First-principles data

When hexagonal antiperovskite Ba₃BiN (carriers: holes) is calculated with a model fitted to full electron-phonon transport (PBEsol, on bands fitted to HSE06's, with spin-orbit coupling), the best power factor with holes, as a mean over directions, by a model fitted to full matrix elements is 8.8 μW/(cm K²).